Simulation summary

* ReNi5 [P-62m]: PET-OMat-S (machine-learned potential) cell volume V 68.30 Å³, number of formula units Z 1
* Li8VO6 [R-3]: CHGNet 0.3.0 (machine-learned potential) volume of the unit cell (hexagonal axes, Z = 3) 382.0 Å³
* HfMnIrRh [F-43m]: r²SCAN volume of the unit cell 252.4 Å³, number of atoms in the cell 16, volume per atom 15.78 Å³
* AgCuS [Cmcm]: PBEsol+D3(BJ) (remark: doubtful: it relaxed to a cell whose proportions differ from the given one's by over 8%) cell volume V (Z = 4) 195.8 Å³
* Ru4IrNi [P3m1]: r2SCAN+rVV10 unit cell volume (Z = 1) 78.63 Å³, volume per atom 13.11 Å³
* LaY3Ni4O10 [Pm]: r²SCAN volume of the conventional unit cell (Z = 1) 212.8 Å³
* Cu2ZnSiTe3S [Cm]: r2SCAN+rVV10 unit cell volume (Z = 2) 381.1 Å³, volume per atom 23.82 Å³
* Cr2GaN [R3m]: MACE-MPA-0 (machine-learned potential) unit cell volume (hexagonal axes, Z = 3) 131.0 Å³
* MgPd3 [P6_3/mmc]: GGA-PBEsol volume of the conventional unit cell (Z = 2) 119.7 Å³, volume per atom 14.96 Å³
* TaIrS4 [Pmn2_1]: PET-MAD-S 1.6+D3(BJ) (machine-learned potential) cell volume 466.6 Å³, number of formula units Z 4
* TlYO3 [R3c]: HSE06 unit cell volume (hexagonal axes, 30 atoms) 433.2 Å³, volume per atom 14.44 Å³
* Sb4S3Te3 [P2/m]: r2SCAN+D3(BJ) cell volume 284.9 Å³, number of atoms in the cell 10
* Ni3MnO6 [R3]: r2SCAN+U volume of the unit cell (hexagonal axes) 278.4 Å³, number of formula units Z 3
* BaMoW2Se3 [P2_1/m]: r²SCAN unit-cell volume 319.6 Å³, number of atoms in the cell 14
* Na9NTe3 [Pm-3m]: PET-MAD-S 1.6 (machine-learned potential) cell volume (Z = 1) 330.4 Å³
* Zr4CO3 [P2/m]: N12 cell volume V 95.70 Å³, number of atoms in the cell 8, volume per atom 11.96 Å³
* Cs2Li2SeTe [P4mm]: PET-OMAD-S (machine-learned potential) volume of the conventional unit cell (6 atoms) 184.5 Å³
* CsTh2Te3 [P-3m1]: GGA-PBEsol volume of the conventional unit cell 217.0 Å³, number of atoms in the cell 6, volume per atom 36.17 Å³
* rock-salt EuTe [Fm-3m]: r²SCAN volume of the unit cell 277.7 Å³, number of atoms in the cell 8
* B2 ScCu [Pm-3m]: r²SCAN cell volume V 33.94 Å³, number of atoms in the cell 2
* LiBr [F-43m]: r²SCAN unit-cell volume (8 atoms) 199.9 Å³, volume per atom 24.99 Å³
* Pb2CdHgSe4 [I-42m]: PET-OMAD-S (machine-learned potential) volume of the unit cell 533.3 Å³, number of atoms in the cell 16
* K2HP3O9 [P1]: r²SCAN unit cell volume 248.8 Å³, number of atoms in the cell 15
* Rb2PbSnO3 [R3m]: r²SCAN conventional cell volume (hexagonal axes, Z = 3) 504.6 Å³, volume per atom 24.03 Å³
* CsMnCrSe2 [I-4m2]: r²SCAN cell volume (10 atoms) 265.4 Å³
* AgCd2GaTe4 [Pm]: LDA unit-cell volume (8 atoms) 249.0 Å³, volume per atom 31.13 Å³
* CsRhS2 [R3m]: GGA-PBEsol unit cell volume (hexagonal axes, Z = 3) 259.9 Å³
* Sc3ZnS [Pm-3m]: GGA-PBEsol unit cell volume 105.9 Å³, number of atoms in the cell 5, volume per atom 21.18 Å³
* LiGd4Zn [P4/mmm]: GGA-PBE volume of the conventional unit cell 167.6 Å³, number of formula units Z 1
* Te2Se [P6_3mc]: PET-OMat-S+D3(BJ) (machine-learned potential) unit-cell volume 175.3 Å³, number of atoms in the cell 6
* Zn2GaMoO5 [R3m]: r2SCAN+U volume of the unit cell (hexagonal axes, Z = 3) 311.0 Å³, volume per atom 11.52 Å³
* Ti2IrPtNi2Ga2 [P-4m2]: PET-OMat-S (machine-learned potential) unit cell volume 112.5 Å³, number of atoms in the cell 8